Computed values

## W (Im-3m)
PW91 results
cell volume V: 32.25 Å³
number of atoms in the cell: 2

## Au2Cu (I4/mmm)
DFT-HSE06 results
unit cell volume (Z = 2): 94.49 Å³
volume per atom: 15.75 Å³

## ZrPt$_2$S$_4$Te$_2$ (#156)
optB88-vdW results
cell volume V: 204.0 Å³
number of atoms in the cell: 9
volume per atom: 22.67 Å³

## cesium copper oxide CsCu$_3$O$_2$ (#164)
DFT-r2SCAN results
unit-cell volume (6 atoms): 126.2 Å³
volume per atom: 21.03 Å³

## VNiCoGa (F-43m)
DFT-PBEsol results
unit cell volume: 184.9 Å³
number of atoms in the cell: 16

## Zn$_4$Te$_3$S (#215)
SevenNet-l3i5 (machine-learned potential) results
volume of the conventional unit cell: 216.8 Å³
number of formula units Z: 1

## BiSbP$_2$Te$_6$ (#8)
vdW-DF3-opt1 results
cell volume: 596.7 Å³
number of atoms in the cell: 20
volume per atom: 29.84 Å³

## Nb3WFe8 (P3m1)
DFT-r2SCAN results
conventional cell volume (Z = 1): 162.4 Å³

## Zr$_4$GeC$_3$ (#215)
DFT-PBE results
unit cell volume (8 atoms): 151.5 Å³

## Ge$_3$SSe$_2$ (#139)
PET-OMat-S (machine-learned potential) results
unit-cell volume: 263.0 Å³
number of atoms in the cell: 12

## iron cobalt boride FeCoB$_2$ (#26)
DFT-r2SCAN results
unit cell volume (Z = 2): 62.24 Å³
volume per atom: 7.780 Å³

## Al$_2$ZnGeP$_4$ (#17)
r²SCAN+rVV10 results
conventional cell volume: 321.3 Å³
number of atoms in the cell: 16
volume per atom: 20.08 Å³